With PBE+D3(BJ), we obtain for MoSSe in P6$_3$mc a conventional cell volume of 110.3 Å³ and a number of atoms in the cell of 6.
Calculations on RbCu$_3$SSe in P3m1 with HSE03 yield a unit cell volume (6 atoms) of 166.7 Å³ and a volume per atom of 27.79 Å³.
Calculations on PtZnGa in P-62m with PET-OMat-S (machine-learned potential) yield a unit cell volume of 141.5 Å³ and a number of formula units Z of 3.
With PBEsol, we obtain for TaPtCoZn in F-43m (remark: not the ground state) a cell volume V of 226.4 Å³ and a number of formula units Z of 4.
With r2SCAN, we obtain for Ba$_3$Mg$_3$Au$_6$Zn$_2$Cd in C2 a volume of the unit cell of 733.2 Å³ and a number of formula units Z of 2.
Calculations on LiIrNiGa in Imm2 with BEEF-vdW yield a unit cell volume of 100.9 Å³, a number of atoms in the cell of 8 and a volume per atom of 12.61 Å³.
With PBEsol, we obtain for TaSiC$_2$ in R3m a unit cell volume (hexagonal axes, 12 atoms) of 146.3 Å³ and a volume per atom of 12.20 Å³.
Calculations on Co$_2$B$_6$O$_9$F$_3$(NO$_3$) in R-3 with r2SCAN+U+rVV10 yield a unit cell volume (hexagonal axes, 144 atoms) of 1323 Å³.
Calculations on In$_2$PbHfO$_4$ in P-3m1 with MACE-MPA-0 (machine-learned potential) yield a unit cell volume (8 atoms) of 180.5 Å³.
Calculations on MnOBr in Pmmn with rVV10 yield a cell volume of 108.4 Å³, a number of atoms in the cell of 6 and a volume per atom of 18.06 Å³.
With HSE06, we obtain for zinc-blende GaSb in F-43m a unit cell volume of 230.9 Å³, a number of atoms in the cell of 8 and a volume per atom of 28.87 Å³.
With LDA, we obtain for NbWCuAl$_3$ in R3m a conventional cell volume (hexagonal axes) of 250.3 Å³ and a number of atoms in the cell of 18.